## KCu2NbSe4 [Ama2]
r2SCAN+rVV10 results
formation energy: -0.84 eV/atom

## WHfS2Se2 [R3m]
RPA@r2SCAN results
formation energy: -1.04 eV/atom

## WAl2As4 [P1, no. 1]
r2SCAN+rVV10 results
formation energy: -0.28 eV/atom

## Ag5SbO5 [C2/m, no. 12]
r2SCAN results
formation energy: -0.56 eV/atom

## NbPd6In [P4/mmm, no. 123]
r2SCAN results
formation energy: -0.45 eV/atom

## CaHf4Pd5 [P4/mmm, no. 123]
r2SCAN results
formation energy: -0.64 eV/atom

## Ta4GaC2P [P-6m2, no. 187]
r2SCAN results
formation energy: -0.70 eV/atom

## BaLaCuSe3 [Pnma, no. 62]
r2SCAN results
formation energy: -1.88 eV/atom

## CsTlNiSe2 [Imm2, no. 44]
PBEsol results
formation energy: -0.53 eV/atom

## Ba6Zn2Ga [Immm]
r2SCAN results
formation energy: -0.16 eV/atom

## Be4Zn3CdSe8 [P1, no. 1]
r2SCAN results
formation energy: -0.86 eV/atom

## C16H22O8 [P-1, no. 2]
MACE-MPA-0+D3(BJ) (machine-learned potential) results
formation energy: -0.53 eV/atom